Ba2SrSn3O9 (space group Cmmm) / GGA-PBEsol / unit cell volume: 416.9 Å³ / number of formula units Z: 2
PaNiAg4 (space group Cmcm) / r²SCAN / volume of the conventional unit cell: 1685 Å³ / number of formula units Z: 16 / volume per atom: 17.55 Å³